DFT results

Compound  Symmetry  Case  Functional  Result
rock-salt KH  -  conduction-band electrons  r2SCAN+SOC  absolute Seebeck coefficient S(T = 300 K) at doping level N = 1e+18 cm⁻³ -539 μV/K; absolute Seebeck coefficient S(T = 300 K) at doping level N = 1e+19 cm⁻³ -343 μV/K; absolute Seebeck coefficient S(T = 300 K) at doping level N = 1e+20 cm⁻³ -159 μV/K; absolute Seebeck coefficient S(T = 300 K) at doping level N = 1e+21 cm⁻³ -43 μV/K
hexagonal MoTe2  P-6m2  conduction-band electrons  HSE06+SOC  absolute Seebeck coefficient S(T = 300 K) at doping level N = 1e+18 cm⁻³ -628 μV/K; absolute Seebeck coefficient S(T = 300 K) at doping level N = 1e+19 cm⁻³ -430 μV/K; absolute Seebeck coefficient S(T = 300 K) at doping level N = 1e+20 cm⁻³ -237 μV/K; absolute Seebeck coefficient S(T = 300 K) at doping level N = 1e+21 cm⁻³ -82 μV/K
La2Cu2O2SeS  P4mm  electrons  r2SCAN+SOC  absolute Seebeck coefficient S(T = 300 K) at doping level N = 1e+18 cm⁻³ -476 μV/K; absolute Seebeck coefficient S(T = 300 K) at doping level N = 1e+19 cm⁻³ -281 μV/K; absolute Seebeck coefficient S(T = 300 K) at doping level N = 1e+20 cm⁻³ -110 μV/K; absolute Seebeck coefficient S(T = 300 K) at doping level N = 1e+21 cm⁻³ -29 μV/K
orthorhombic Na2Zn2Si2O7  Ama2  conduction-band electrons  HSE06+SOC  absolute Seebeck coefficient S(T = 300 K) at doping level N = 1e+18 cm⁻³ -392 μV/K; absolute Seebeck coefficient S(T = 300 K) at doping level N = 1e+19 cm⁻³ -202 μV/K; absolute Seebeck coefficient S(T = 300 K) at doping level N = 1e+20 cm⁻³ -63 μV/K
Ag3TaSe2S2  Cmm2  electrons  r2SCAN+SOC  absolute Seebeck coefficient S(T = 300 K) at doping level N = 1e+18 cm⁻³ -626 μV/K; absolute Seebeck coefficient S(T = 300 K) at doping level N = 1e+19 cm⁻³ -429 μV/K; absolute Seebeck coefficient S(T = 300 K) at doping level N = 1e+20 cm⁻³ -242 μV/K; absolute Seebeck coefficient S(T = 300 K) at doping level N = 1e+21 cm⁻³ -80 μV/K
cubic BaB6  Pm-3m  conduction-band electrons  HSE06+SOC  absolute Seebeck coefficient S(T = 300 K) at doping level N = 1e+18 cm⁻³ -418 μV/K; absolute Seebeck coefficient S(T = 300 K) at doping level N = 1e+19 cm⁻³ -226 μV/K; absolute Seebeck coefficient S(T = 300 K) at doping level N = 1e+20 cm⁻³ -75 μV/K
orthorhombic AgGaTeSe  I212121  conduction-band electrons  HSE06+SOC  absolute Seebeck coefficient S(T = 300 K) at doping level N = 1e+18 cm⁻³ -217 μV/K; absolute Seebeck coefficient S(T = 300 K) at doping level N = 1e+19 cm⁻³ -74 μV/K; absolute Seebeck coefficient S(T = 300 K) at doping level N = 1e+20 cm⁻³ -21 μV/K
orthorhombic Rh2S3  Pbcn  positive charge carriers (holes)  HSE06+SOC  absolute Seebeck coefficient S(T = 300 K) at doping level N = 1e+18 cm⁻³ 433 μV/K; absolute Seebeck coefficient S(T = 300 K) at doping level N = 1e+19 cm⁻³ 240 μV/K; absolute Seebeck coefficient S(T = 300 K) at doping level N = 1e+20 cm⁻³ 90 μV/K; absolute Seebeck coefficient S(T = 300 K) at doping level N = 1e+21 cm⁻³ 57 μV/K